DFT results

* NiCuZnAl (space group P4mm, No. 99): DFT-r2SCAN ρλ figure of merit for basal-plane transport 7.750 10⁻¹⁶ Ω m², ρλ along the c-axis 8.161 10⁻¹⁶ Ω m²
* fcc Pd, [111] axis strained uniaxially by -0.8%: DFT-PBEsol ρλ figure of merit for basal-plane transport 4.153 10⁻¹⁶ Ω m², ρλ along the c-axis 3.721 10⁻¹⁶ Ω m², strain energy Es 0.547 meV/atom, uniaxial normal stress (compression negative) -1.633 GPa
* Ba₂SrCd₂ (space group P-3m1, No. 164): DFT-PBEsol ρλ figure of merit for basal-plane transport 22.31 10⁻¹⁶ Ω m², ρλ along the c-axis 16.80 10⁻¹⁶ Ω m², νH 0.276, polycrystalline longitudinal sound velocity 2.455 km s⁻¹, polycrystalline shear wave velocity 1.366 km s⁻¹, Debye temperature from elastic constants 132.3 K